Computed values

## Cs$_{2}$Br$_{2}$Cl$_{3}$F in P3m1, No. 156
r²SCAN+D4 results
remark: doubtful: it includes the strain energy of another functional's geometry
energy relative to the composition-weighted average of CsBrF$_{2}$ and CsBrCl$_{2}$ in their P63/mmc forms: 15.18 meV per atom